First-principles data

Compound & Symmetry & System & Theory & Result & lab value \\
\hline
Li$_5$Cr$_2$O$_8$ & P$\bar{1}$, #2 & - & hybrid DFT (HSE06) & sizes of the largest moments within atomic spheres (Cr) 0.70 μB & - \\
LaPdCd & P$\bar{6}$2m, #189 & - & DFT (r2SCAN) & ratio of the second-greatest to the greatest of the three principal plasma energies 0.73; share of sunlight that a flat surface absorbs 40 %; transmittance of daylight through a film 10 nm thick 37 %; plasmonic quality −ε1/ε2 at 633 nm 0.51; reflectance at 633 nm 62 %; contrast of the reflectance between polarisations at 633 nm 1 points & - \\
hexagonal barium bromide & - & - & r²SCAN+rVV10 & energy above hull 0.0 meV/atom; cohesive energy 4.28 eV/atom; density 4.92 g/cm³ & BaBr2 (Pnma): cohesive energy = 283.2 kcal/mol (298 K); BaBr2 (orthorhombic, Pnma): density = 4.781 g/cm³ (298 K) \\
Fe$_7$Co$_3$PdNi$_3$ & P4mm, #99 & - & DFT (r2SCAN) & density of states within about 0.4 eV of the Fermi level 0.695 states/eV per atom; spin polarisation near the Fermi level -59.75 %; largest spin moment on one atom 3.010 μB & - \\
hexagonal GeSb4Te7 & P-3m1 & Ge migration by the vacancy mechanism, charge: 2, path: the easiest & r²SCAN+rVV10 on a learned potential's paths & migration barrier 1.63 eV & - \\
BaDy$_2$Se$_4$ & Pnma, #62 & - & r²SCAN+rVV10 & mean Bader basin volume (Ba) 26.6 Å³; mean Bader basin volume (Dy) 16.5 Å³; mean Bader basin volume (Se) 35.0 Å³ & - \\
Ca4AsNTe & Cmcm & - & r²SCAN+rVV10 & electrons per atom (filled shells, As 4s) 1.8; band centre from the valence band top (filled shells, As 4s) -9.47 eV; electrons per atom (filled shells, As 4p) 5.0; band centre from the valence band top (filled shells, As 4p) -1.33 eV; electrons per atom (filled shells, N 2p) 4.9; band centre from the valence band top (filled shells, N 2p) -1.51 eV & - \\
Li$_2$AgRhF$_8$ & Cmmm, #65 & - & DFT (r2SCAN) & nearest neighbours (Rh–F) 1.89 Å; nearest neighbours (Li–F) 1.98 Å; nearest neighbours (Ag–F) 2.03 Å & - \\
V$_3$MoMn$_2$ & P4/mmm, #123 & - & DFT (r2SCAN) & largest spin moment within a sphere 2.81 μB & - \\
Ba$_8$Bi$_4$H$_2$O & I4/mmm, #139 & - & r²SCAN+rVV10 shifted to the HSE06 gap & refractive index at 589 nm (across c) 3.60; refractive index at 589 nm (along c) 4.06 & - \\
Fe$_5$Co$_4$Pt & P4/mmm, #123 & +3.6% uniaxial strain along [001], other dimensions held & DFT (PBEsol) & mean distance to the nearest neighbour 2.470 Å; shortest distance from Pt to its first shell of neighbours 2.696 Å; longest distance from Pt to its first shell of neighbours 2.752 Å & - \\
LaAlSi & P$\bar{6}$m2, #187 & - & DFT (r2SCAN) & interband ε2 (0.5 eV) 65; interband ε2 (0.75 eV) 50; interband ε2 (1 eV) 36; interband ε2 (1.25 eV) 30; interband ε2 (1.5 eV) 37; interband ε2 (2 eV) 11 & - \\
NaMgBO$_3$ & C2/c, #15 & - & DFT (r2SCAN) & quadrupole coupling size (Mg) 3.16 MHz; highest NQR line (Mg) 0.874 MHz; field gradient Vzz (B) 2.78 ×10²¹ V/m²; field gradient's asymmetry (B) 0.01; quadrupole coupling size (B) 2.73 MHz; highest NQR line (B) 1.36 MHz & - \\
Hf$_2$SnVSe$_8$ & P3m1, #156 & - & rVV10 & energy of formation -0.84 eV/atom & - \\
NaTlCd$_2$O$_4$ & I4/mmm, #139 & - & DFT (r2SCAN) & field gradient Vzz (Cd) -2.97 ×10²¹ V/m²; field gradient's asymmetry (Cd) 0.00 & - \\
Ra$_6$Zr$_2$Ti$_3$SnO$_{18}$ & P$\bar{3}$m1, #164 & - & G0W0 with spin-orbit coupling & theoretical band gap 4.25 eV & - \\